formula, symmetry, system, method, remark, result
KPt2S3, R-3m, electrons, HSE06 with spin–orbit coupling, -, Seebeck coefficient at 600 K and a carrier concentration of 1e+18 cm⁻³ -612 uV/K; Seebeck coefficient at 600 K and a carrier concentration of 1e+19 cm⁻³ -415 uV/K; Seebeck coefficient at 600 K and a carrier concentration of 1e+20 cm⁻³ -224 uV/K; Seebeck coefficient at 600 K and a carrier concentration of 1e+21 cm⁻³ -72 uV/K
Ba4CaF10, I4/m, holes, r²SCAN with spin–orbit coupling, "The holes are so heavy that they may hop rather than move in bands, which the calculation assumes", Seebeck coefficient at 600 K and a carrier concentration of 1e+18 cm⁻³ 872 uV/K; Seebeck coefficient at 600 K and a carrier concentration of 1e+19 cm⁻³ 674 uV/K; Seebeck coefficient at 600 K and a carrier concentration of 1e+20 cm⁻³ 476 uV/K; Seebeck coefficient at 600 K and a carrier concentration of 1e+21 cm⁻³ 277 uV/K
RbBS2, R-3c, conduction-band electrons, r²SCAN with spin–orbit coupling, -, Seebeck coefficient at 600 K and a carrier concentration of 1e+18 cm⁻³ -749 uV/K; Seebeck coefficient at 600 K and a carrier concentration of 1e+19 cm⁻³ -551 uV/K; Seebeck coefficient at 600 K and a carrier concentration of 1e+20 cm⁻³ -352 uV/K; Seebeck coefficient at 600 K and a carrier concentration of 1e+21 cm⁻³ -150 uV/K
Ba2Cu3P4, Ibam, holes, r²SCAN with spin–orbit coupling, "The undoped crystal's own electrons and holes change the coefficient by 10 μV/K or more up to 10²¹ per cm³ at 300 K, up to 10²¹ at 600 K and up to 10²¹ at 900 K, and the second set's often at heavier doping and lower temperature too. Those values, of which some even have their sign reversed, hang on the overlap, and on giving electrons and holes the same relaxation time. r2SCAN can close a real gap. HSE06 gives these bands no gap", Seebeck coefficient at 600 K and a carrier concentration of 1e+18 cm⁻³ 0 uV/K; Seebeck coefficient at 600 K and a carrier concentration of 1e+19 cm⁻³ 0 uV/K; Seebeck coefficient at 600 K and a carrier concentration of 1e+20 cm⁻³ -1 uV/K; Seebeck coefficient at 600 K and a carrier concentration of 1e+21 cm⁻³ -12 uV/K
CsSmO2, P6_3/mmc, conduction-band electrons, HSE06, -, Seebeck coefficient at 600 K and a carrier concentration of 1e+18 cm⁻³ -605 uV/K; Seebeck coefficient at 600 K and a carrier concentration of 1e+19 cm⁻³ -408 uV/K; Seebeck coefficient at 600 K and a carrier concentration of 1e+20 cm⁻³ -218 uV/K; Seebeck coefficient at 600 K and a carrier concentration of 1e+21 cm⁻³ -69 uV/K
Lu2Ta2O7, Fd-3m, holes, HSE06 with spin–orbit coupling, -, Seebeck coefficient at 600 K and a carrier concentration of 1e+18 cm⁻³ 27 uV/K; Seebeck coefficient at 600 K and a carrier concentration of 1e+19 cm⁻³ 30 uV/K; Seebeck coefficient at 600 K and a carrier concentration of 1e+20 cm⁻³ 56 uV/K; Seebeck coefficient at 600 K and a carrier concentration of 1e+21 cm⁻³ 30 uV/K
wurtzite AlP, P6_3mc, holes, r²SCAN with spin–orbit coupling, -, Seebeck coefficient at 600 K and a carrier concentration of 1e+18 cm⁻³ 646 uV/K; Seebeck coefficient at 600 K and a carrier concentration of 1e+19 cm⁻³ 448 uV/K; Seebeck coefficient at 600 K and a carrier concentration of 1e+20 cm⁻³ 257 uV/K; Seebeck coefficient at 600 K and a carrier concentration of 1e+21 cm⁻³ 104 uV/K
AgAlTeSe, Cc, conduction-band electrons, HSE06 with spin–orbit coupling, -, Seebeck coefficient at 600 K and a carrier concentration of 1e+18 cm⁻³ -345 uV/K; Seebeck coefficient at 600 K and a carrier concentration of 1e+19 cm⁻³ -163 uV/K; Seebeck coefficient at 600 K and a carrier concentration of 1e+20 cm⁻³ -50 uV/K
YBiO3, R3c, conduction-band electrons, r²SCAN with spin–orbit coupling, -, Seebeck coefficient at 600 K and a carrier concentration of 1e+18 cm⁻³ -666 uV/K; Seebeck coefficient at 600 K and a carrier concentration of 1e+19 cm⁻³ -468 uV/K; Seebeck coefficient at 600 K and a carrier concentration of 1e+20 cm⁻³ -274 uV/K; Seebeck coefficient at 600 K and a carrier concentration of 1e+21 cm⁻³ -104 uV/K
LuScO3, Pnma, holes, r²SCAN with spin–orbit coupling, -, Seebeck coefficient at 600 K and a carrier concentration of 1e+18 cm⁻³ 820 uV/K; Seebeck coefficient at 600 K and a carrier concentration of 1e+19 cm⁻³ 622 uV/K; Seebeck coefficient at 600 K and a carrier concentration of 1e+20 cm⁻³ 423 uV/K; Seebeck coefficient at 600 K and a carrier concentration of 1e+21 cm⁻³ 227 uV/K
olivine-type Mg2SiS4, -, conduction-band electrons, r²SCAN with spin–orbit coupling, -, Seebeck coefficient at 600 K and a carrier concentration of 1e+18 cm⁻³ -510 uV/K; Seebeck coefficient at 600 K and a carrier concentration of 1e+19 cm⁻³ -314 uV/K; Seebeck coefficient at 600 K and a carrier concentration of 1e+20 cm⁻³ -145 uV/K; Seebeck coefficient at 600 K and a carrier concentration of 1e+21 cm⁻³ -64 uV/K
SrCa(CO3)2, Pmc21, holes, HSE06 with spin–orbit coupling, -, Seebeck coefficient at 600 K and a carrier concentration of 1e+18 cm⁻³ 797 uV/K; Seebeck coefficient at 600 K and a carrier concentration of 1e+19 cm⁻³ 598 uV/K; Seebeck coefficient at 600 K and a carrier concentration of 1e+20 cm⁻³ 400 uV/K; Seebeck coefficient at 600 K and a carrier concentration of 1e+21 cm⁻³ 202 uV/K
Ba2GeO2S2, P21/m, electrons, HSE06 with spin–orbit coupling, -, Seebeck coefficient at 600 K and a carrier concentration of 1e+18 cm⁻³ -534 uV/K; Seebeck coefficient at 600 K and a carrier concentration of 1e+19 cm⁻³ -338 uV/K; Seebeck coefficient at 600 K and a carrier concentration of 1e+20 cm⁻³ -158 uV/K; Seebeck coefficient at 600 K and a carrier concentration of 1e+21 cm⁻³ -62 uV/K
YCuOS, P4/nmm, holes, r²SCAN with spin–orbit coupling, -, Seebeck coefficient at 600 K and a carrier concentration of 1e+18 cm⁻³ 721 uV/K; Seebeck coefficient at 600 K and a carrier concentration of 1e+19 cm⁻³ 523 uV/K; Seebeck coefficient at 600 K and a carrier concentration of 1e+20 cm⁻³ 327 uV/K; Seebeck coefficient at 600 K and a carrier concentration of 1e+21 cm⁻³ 146 uV/K
Na2C2O4, P21/c, electrons, HSE06 with spin–orbit coupling, -, Seebeck coefficient at 600 K and a carrier concentration of 1e+18 cm⁻³ -708 uV/K; Seebeck coefficient at 600 K and a carrier concentration of 1e+19 cm⁻³ -510 uV/K; Seebeck coefficient at 600 K and a carrier concentration of 1e+20 cm⁻³ -314 uV/K; Seebeck coefficient at 600 K and a carrier concentration of 1e+21 cm⁻³ -132 uV/K
Ba4O3F2, C2/m, holes, r²SCAN with spin–orbit coupling, "The holes are so heavy that they may hop rather than move in bands, which the calculation assumes", Seebeck coefficient at 600 K and a carrier concentration of 1e+18 cm⁻³ 767 uV/K; Seebeck coefficient at 600 K and a carrier concentration of 1e+19 cm⁻³ 569 uV/K; Seebeck coefficient at 600 K and a carrier concentration of 1e+20 cm⁻³ 370 uV/K; Seebeck coefficient at 600 K and a carrier concentration of 1e+21 cm⁻³ 168 uV/K
Ag4Bi3InS8, R-3m, holes, HSE06 with spin–orbit coupling, -, Seebeck coefficient at 600 K and a carrier concentration of 1e+18 cm⁻³ 33 uV/K; Seebeck coefficient at 600 K and a carrier concentration of 1e+19 cm⁻³ 117 uV/K; Seebeck coefficient at 600 K and a carrier concentration of 1e+20 cm⁻³ 225 uV/K; Seebeck coefficient at 600 K and a carrier concentration of 1e+21 cm⁻³ 114 uV/K
Bi3SbTe6, P2_1/m, holes, HSE06 with spin–orbit coupling, -, Seebeck coefficient at 600 K and a carrier concentration of 1e+19 cm⁻³ 383 uV/K; Seebeck coefficient at 600 K and a carrier concentration of 1e+20 cm⁻³ 221 uV/K; Seebeck coefficient at 600 K and a carrier concentration of 1e+21 cm⁻³ 76 uV/K
alpha-As2Se3, -, conduction-band electrons, HSE06 with spin–orbit coupling, -, Seebeck coefficient at 600 K and a carrier concentration of 1e+18 cm⁻³ -688 uV/K; Seebeck coefficient at 600 K and a carrier concentration of 1e+19 cm⁻³ -490 uV/K; Seebeck coefficient at 600 K and a carrier concentration of 1e+20 cm⁻³ -293 uV/K; Seebeck coefficient at 600 K and a carrier concentration of 1e+21 cm⁻³ -103 uV/K
NaCl-type SnTe, -, holes, HSE06 with spin–orbit coupling, -, Seebeck coefficient at 600 K and a carrier concentration of 1e+18 cm⁻³ 94 uV/K; Seebeck coefficient at 600 K and a carrier concentration of 1e+19 cm⁻³ 158 uV/K; Seebeck coefficient at 600 K and a carrier concentration of 1e+20 cm⁻³ 133 uV/K
Ba2ZrGeO6, Fm-3m, holes, HSE06 with spin–orbit coupling, -, Seebeck coefficient at 600 K and a carrier concentration of 1e+18 cm⁻³ 812 uV/K; Seebeck coefficient at 600 K and a carrier concentration of 1e+19 cm⁻³ 614 uV/K; Seebeck coefficient at 600 K and a carrier concentration of 1e+20 cm⁻³ 416 uV/K; Seebeck coefficient at 600 K and a carrier concentration of 1e+21 cm⁻³ 220 uV/K
VOF3, P2_1/c, conduction-band electrons, HSE06 with spin–orbit coupling, "The electrons are so heavy that they may hop rather than move in bands, which the calculation assumes", Seebeck coefficient at 600 K and a carrier concentration of 1e+18 cm⁻³ -834 uV/K; Seebeck coefficient at 600 K and a carrier concentration of 1e+19 cm⁻³ -635 uV/K; Seebeck coefficient at 600 K and a carrier concentration of 1e+20 cm⁻³ -436 uV/K; Seebeck coefficient at 600 K and a carrier concentration of 1e+21 cm⁻³ -235 uV/K
KZn(CO3)F, P-6c2, holes, HSE06 with spin–orbit coupling, -, Seebeck coefficient at 600 K and a carrier concentration of 1e+18 cm⁻³ 836 uV/K; Seebeck coefficient at 600 K and a carrier concentration of 1e+19 cm⁻³ 638 uV/K; Seebeck coefficient at 600 K and a carrier concentration of 1e+20 cm⁻³ 440 uV/K; Seebeck coefficient at 600 K and a carrier concentration of 1e+21 cm⁻³ 246 uV/K
ZrGeO4, I41/a, holes, r²SCAN with spin–orbit coupling, -, Seebeck coefficient at 600 K and a carrier concentration of 1e+18 cm⁻³ 844 uV/K; Seebeck coefficient at 600 K and a carrier concentration of 1e+19 cm⁻³ 646 uV/K; Seebeck coefficient at 600 K and a carrier concentration of 1e+20 cm⁻³ 447 uV/K; Seebeck coefficient at 600 K and a carrier concentration of 1e+21 cm⁻³ 252 uV/K